First-principles data

* CaLaN (space group P4/nmm): r²SCAN+rVV10 V<sub>zz</sub> at the Ca nucleus -3.95 ×10²¹ V/m², asymmetry parameter η of the Ca EFG tensor 0.00, absolute value of eQV_zz/h at the calcium nucleus 3.90 MHz, maximum calcium nuclear quadrupole resonance (NQR) frequency 0.835 MHz, V<sub>zz</sub> at the La nucleus 14.3 ×10²¹ V/m², asymmetry parameter η of the La EFG tensor 0.00
* SrPdCuGa<sub>2</sub> (space group I-4m2): r²SCAN V<sub>zz</sub> at the Ga nucleus 2.83 ×10²¹ V/m², asymmetry parameter η of the Ga EFG tensor 0.07, absolute value of eQV_zz/h at the gallium nucleus 11.7 MHz, maximum gallium nuclear quadrupole resonance (NQR) frequency 5.85 MHz
* NaCu3MnS4 (space group P-43m): r²SCAN V<sub>zz</sub> at the S nucleus -0.89 ×10²¹ V/m², asymmetry parameter η of the S EFG tensor 0.00, absolute value of eQV_zz/h at the sulfur nucleus 1.49 MHz, maximum sulfur nuclear quadrupole resonance (NQR) frequency 0.747 MHz
* ScNi<sub>2</sub>Al<sub>5</sub> (space group I4/mmm): r²SCAN V<sub>zz</sub> at the Sc nucleus 0.23 ×10²¹ V/m², asymmetry parameter η of the Sc EFG tensor 0.00, absolute value of eQV_zz/h at the scandium nucleus 1.22 MHz, maximum scandium nuclear quadrupole resonance (NQR) frequency 0.262 MHz, V<sub>zz</sub> at the Ni nucleus -1.29 ×10²¹ V/m², asymmetry parameter η of the Ni EFG tensor 0.00
* YPdSn<sub>3</sub> (space group I4mm): r²SCAN V<sub>zz</sub> at the Y nucleus -0.82 ×10²¹ V/m², asymmetry parameter η of the Y EFG tensor 0.00, V<sub>zz</sub> at the Pd nucleus -2.69 ×10²¹ V/m², asymmetry parameter η of the Pd EFG tensor 0.00, absolute value of eQV_zz/h at the palladium nucleus 42.9 MHz, maximum palladium nuclear quadrupole resonance (NQR) frequency 12.9 MHz
* C<sub>30</sub>H<sub>30</sub>N<sub>2</sub>O<sub>16</sub>Y<sub>2</sub> (space group P-1): r²SCAN+rVV10 V<sub>zz</sub> at the N nucleus -7.27 ×10²¹ V/m², asymmetry parameter η of the N EFG tensor 0.11, absolute value of eQV_zz/h at the nitrogen nucleus 3.60 MHz, maximum nitrogen nuclear quadrupole resonance (NQR) frequency 2.80 MHz, V<sub>zz</sub> at the Y nucleus 3.87 ×10²¹ V/m², asymmetry parameter η of the Y EFG tensor 0.67
* Li<sub>2</sub>TlVSe<sub>4</sub> (space group I-42m): r²SCAN+rVV10 V<sub>zz</sub> at the V nucleus -1.79 ×10²¹ V/m², asymmetry parameter η of the V EFG tensor 0.00, absolute value of eQV_zz/h at the vanadium nucleus 2.26 MHz, maximum vanadium nuclear quadrupole resonance (NQR) frequency 0.483 MHz, V<sub>zz</sub> at the Se nucleus -4.23 ×10²¹ V/m², asymmetry parameter η of the Se EFG tensor 0.33
* Na2Tl3InI6 (space group C2/m): r²SCAN+rVV10 V<sub>zz</sub> at the Na nucleus -0.147 ×10²¹ V/m², asymmetry parameter η of the Na EFG tensor 0.59, absolute value of eQV_zz/h at the sodium nucleus 0.369 MHz, maximum sodium nuclear quadrupole resonance (NQR) frequency 0.195 MHz, V<sub>zz</sub> at the In nucleus 1.78 ×10²¹ V/m², asymmetry parameter η of the In EFG tensor 0.31
* KCu<sub>4</sub>As<sub>2</sub> (space group R-3m): r²SCAN V<sub>zz</sub> at the K nucleus -1.67 ×10²¹ V/m², asymmetry parameter η of the K EFG tensor 0.00, absolute value of eQV_zz/h at the potassium nucleus 2.44 MHz, maximum potassium nuclear quadrupole resonance (NQR) frequency 1.22 MHz, V<sub>zz</sub> at the As nucleus -5.28 ×10²¹ V/m², asymmetry parameter η of the As EFG tensor 0.00
* Y<sub>6</sub>Si<sub>2</sub>Te<sub>3</sub>Se (space group C2/m): r²SCAN+rVV10 V<sub>zz</sub> at the Si nucleus 0.24 ×10²¹ V/m², asymmetry parameter η of the Si EFG tensor 0.14, V<sub>zz</sub> at the Se nucleus -1.23 ×10²¹ V/m², asymmetry parameter η of the Se EFG tensor 0.77
* Rb<sub>3</sub>Ca<sub>2</sub>NpS<sub>6</sub> (space group C2/m): r²SCAN+rVV10 V<sub>zz</sub> at the Ca nucleus 1.05 ×10²¹ V/m², asymmetry parameter η of the Ca EFG tensor 0.16, absolute value of eQV_zz/h at the calcium nucleus 1.03 MHz, maximum calcium nuclear quadrupole resonance (NQR) frequency 0.221 MHz
* Pd8GeSb2 (space group C2/m): r²SCAN V<sub>zz</sub> at the Ge nucleus -5.87 ×10²¹ V/m², asymmetry parameter η of the Ge EFG tensor 0.36, absolute value of eQV_zz/h at the germanium nucleus 27.8 MHz, maximum germanium nuclear quadrupole resonance (NQR) frequency 4.59 MHz, V<sub>zz</sub> at the Sb nucleus 3.61 ×10²¹ V/m², asymmetry parameter η of the Sb EFG tensor 0.44
* La<sub>3</sub>Ni (space group Pnma): r²SCAN V<sub>zz</sub> at the Ni nucleus 6.47 ×10²¹ V/m², asymmetry parameter η of the Ni EFG tensor 0.11, absolute value of eQV_zz/h at the nickel nucleus 25.3 MHz, maximum nickel nuclear quadrupole resonance (NQR) frequency 12.7 MHz
* Ag<sub>2</sub>ZnSnS<sub>4</sub> (AZTS) (space group I-4): r²SCAN V<sub>zz</sub> at the Zn nucleus -0.29 ×10²¹ V/m², asymmetry parameter η of the Zn EFG tensor 0.00, absolute value of eQV_zz/h at the zinc nucleus 0.847 MHz, maximum zinc nuclear quadrupole resonance (NQR) frequency 0.254 MHz, V<sub>zz</sub> at the Sn nucleus -0.67 ×10²¹ V/m², asymmetry parameter η of the Sn EFG tensor 0.00
* AgNiSnS<sub>4</sub> (space group Imma): r²SCAN V<sub>zz</sub> at the Ag nucleus 5.73 ×10²¹ V/m², asymmetry parameter η of the Ag EFG tensor 0.89, V<sub>zz</sub> at the Ni nucleus 0.94 ×10²¹ V/m², asymmetry parameter η of the Ni EFG tensor 0.12, absolute value of eQV_zz/h at the nickel nucleus 3.67 MHz, maximum nickel nuclear quadrupole resonance (NQR) frequency 1.84 MHz
* K<sub>2</sub>CoBr<sub>2</sub>Cl<sub>4</sub> (space group C2/m): r²SCAN+U+rVV10 V<sub>zz</sub> at the K nucleus 0.09 ×10²¹ V/m², asymmetry parameter η of the K EFG tensor 0.48, absolute value of eQV_zz/h at the potassium nucleus 0.134 MHz, maximum potassium nuclear quadrupole resonance (NQR) frequency 0.070 MHz, V<sub>zz</sub> at the Co nucleus 11.7 ×10²¹ V/m², asymmetry parameter η of the Co EFG tensor 0.15
* MnCr<sub>2</sub>Se<sub>6</sub> (space group C2/m): r²SCAN+rVV10 V<sub>zz</sub> at the Mn nucleus 0.14 ×10²¹ V/m², asymmetry parameter η of the Mn EFG tensor 0.49, absolute value of eQV_zz/h at the manganese nucleus 1.12 MHz, maximum manganese nuclear quadrupole resonance (NQR) frequency 0.323 MHz, V<sub>zz</sub> at the Cr nucleus -0.54 ×10²¹ V/m², asymmetry parameter η of the Cr EFG tensor 0.31
* YPdAs<sub>2</sub> (space group P4/nmm): r²SCAN V<sub>zz</sub> at the Y nucleus -1.28 ×10²¹ V/m², asymmetry parameter η of the Y EFG tensor 0.00
* Rb<sub>3</sub>Sn<sub>4</sub>Br<sub>12</sub> (space group Im-3): r²SCAN+rVV10 V<sub>zz</sub> at the Rb nucleus 2.80 ×10²¹ V/m², asymmetry parameter η of the Rb EFG tensor 0.47, absolute value of eQV_zz/h at the rubidium nucleus 9.04 MHz, maximum rubidium nuclear quadrupole resonance (NQR) frequency 4.68 MHz, V<sub>zz</sub> at the Sn nucleus 1.57 ×10²¹ V/m², asymmetry parameter η of the Sn EFG tensor 0.00
* Rb<sub>2</sub>SnAsH (space group P2<sub>1</sub>/m): r²SCAN+rVV10 V<sub>zz</sub> at the Sn nucleus -18.1 ×10²¹ V/m², asymmetry parameter η of the Sn EFG tensor 0.16, V<sub>zz</sub> at the As nucleus -20.9 ×10²¹ V/m², asymmetry parameter η of the As EFG tensor 0.42, absolute value of eQV_zz/h at the arsenic nucleus 157 MHz, maximum arsenic nuclear quadrupole resonance (NQR) frequency 80.9 MHz
* SrAlIrO<sub>6</sub> (space group P312): r²SCAN V<sub>zz</sub> at the Sr nucleus -5.50 ×10²¹ V/m², asymmetry parameter η of the Sr EFG tensor 0.14, absolute value of eQV_zz/h at the strontium nucleus 40.5 MHz, maximum strontium nuclear quadrupole resonance (NQR) frequency 6.75 MHz, V<sub>zz</sub> at the Al nucleus -0.53 ×10²¹ V/m², asymmetry parameter η of the Al EFG tensor 0.51
* RbAc(SeO<sub>3</sub>)<sub>2</sub> (space group Cc): r²SCAN V<sub>zz</sub> at the Rb nucleus -4.77 ×10²¹ V/m², asymmetry parameter η of the Rb EFG tensor 0.75, absolute value of eQV_zz/h at the rubidium nucleus 15.4 MHz, maximum rubidium nuclear quadrupole resonance (NQR) frequency 8.39 MHz, V<sub>zz</sub> at the Ac nucleus 18.7 ×10²¹ V/m², asymmetry parameter η of the Ac EFG tensor 0.60
* TlCaAsCl<sub>6</sub> (space group P312): r²SCAN+rVV10 V<sub>zz</sub> at the As nucleus 0.042 ×10²¹ V/m², asymmetry parameter η of the As EFG tensor 0.00, absolute value of eQV_zz/h at the arsenic nucleus 0.318 MHz, maximum arsenic nuclear quadrupole resonance (NQR) frequency 0.159 MHz, V<sub>zz</sub> at the Cl nucleus 12.9 ×10²¹ V/m², asymmetry parameter η of the Cl EFG tensor 0.36
* CaMg<sub>2</sub>Al<sub>6</sub>O<sub>12</sub> (space group P-6): r²SCAN V<sub>zz</sub> at the Ca nucleus 9.38 ×10²¹ V/m², asymmetry parameter η of the Ca EFG tensor 0.00, absolute value of eQV_zz/h at the calcium nucleus 9.26 MHz, maximum calcium nuclear quadrupole resonance (NQR) frequency 1.98 MHz
* Fr<sub>2</sub>NaCmI<sub>6</sub> (space group Fm-3m): r²SCAN+rVV10 V<sub>zz</sub> at the Fr nucleus 0.00 ×10²¹ V/m², V<sub>zz</sub> at the Na nucleus 0.00 ×10²¹ V/m², principal component of the electric field gradient tensor at curium 0.00 ×10²¹ V/m², V<sub>zz</sub> at the I nucleus 11.7 ×10²¹ V/m², asymmetry parameter η of the I EFG tensor 0.00, absolute value of eQV_zz/h at the iodine nucleus 195 MHz
* Mg<sub>3</sub>Zn<sub>2</sub>Ga<sub>9</sub> (space group Immm): r²SCAN V<sub>zz</sub> at the Zn nucleus 1.21 ×10²¹ V/m², asymmetry parameter η of the Zn EFG tensor 0.84, absolute value of eQV_zz/h at the zinc nucleus 3.58 MHz, maximum zinc nuclear quadrupole resonance (NQR) frequency 0.971 MHz
* Zn<sub>2</sub>Sn<sub>3</sub>O<sub>8</sub> (space group C2/m): r²SCAN V<sub>zz</sub> at the Zn nucleus 1.93 ×10²¹ V/m², asymmetry parameter η of the Zn EFG tensor 0.61, absolute value of eQV_zz/h at the zinc nucleus 5.71 MHz, maximum zinc nuclear quadrupole resonance (NQR) frequency 1.61 MHz
* Sr2Rh3PdSb4 (space group P-4m2): r²SCAN V<sub>zz</sub> at the Sr nucleus 0.85 ×10²¹ V/m², asymmetry parameter η of the Sr EFG tensor 0.86, absolute value of eQV_zz/h at the strontium nucleus 6.24 MHz, maximum strontium nuclear quadrupole resonance (NQR) frequency 0.974 MHz, V<sub>zz</sub> at the Pd nucleus 3.45 ×10²¹ V/m², asymmetry parameter η of the Pd EFG tensor 0.00
* Pd<sub>8</sub>Ga<sub>2</sub>Sb (space group C2/m): r²SCAN V<sub>zz</sub> at the Ga nucleus 3.40 ×10²¹ V/m², asymmetry parameter η of the Ga EFG tensor 0.38, absolute value of eQV_zz/h at the gallium nucleus 14.0 MHz, maximum gallium nuclear quadrupole resonance (NQR) frequency 7.19 MHz, V<sub>zz</sub> at the Sb nucleus -10.2 ×10²¹ V/m², asymmetry parameter η of the Sb EFG tensor 0.32
* LaIn(PO<sub>4</sub>)<sub>2</sub> (space group P-3): r²SCAN V<sub>zz</sub> at the La nucleus -12.3 ×10²¹ V/m², asymmetry parameter η of the La EFG tensor 0.00, absolute value of eQV_zz/h at the lanthanum nucleus 61.5 MHz, maximum lanthanum nuclear quadrupole resonance (NQR) frequency 13.2 MHz, V<sub>zz</sub> at the In nucleus -7.84 ×10²¹ V/m², asymmetry parameter η of the In EFG tensor 0.00
* CsGa<sub>7</sub> (space group R-3m): r²SCAN V<sub>zz</sub> at the Cs nucleus -4.60 ×10²¹ V/m², asymmetry parameter η of the Cs EFG tensor 0.00, absolute value of eQV_zz/h at the cesium nucleus 0.382 MHz, maximum cesium nuclear quadrupole resonance (NQR) frequency 0.082 MHz
* CuAl (space group Pmmn): r²SCAN V<sub>zz</sub> at the Cu nucleus -0.44 ×10²¹ V/m², asymmetry parameter η of the Cu EFG tensor 0.26, absolute value of eQV_zz/h at the copper nucleus 2.34 MHz, maximum copper nuclear quadrupole resonance (NQR) frequency 1.18 MHz, V<sub>zz</sub> at the Al nucleus -1.10 ×10²¹ V/m², asymmetry parameter η of the Al EFG tensor 0.53